First-principles data

When CaAu2Al2 (space group P4/nmm) is calculated with DFT-r2SCAN (remark: metallic, and in good metals electrons carry most of the heat), the bulk over shear modulus is 3.04, the longitudinal sound speed is 4.00 km/s, the transverse sound speed is 1.91 km/s, the mean sound speed is 2.15 km/s, the Debye temperature is 235 K and the minimum lattice thermal conductivity is 0.59 W/(m K).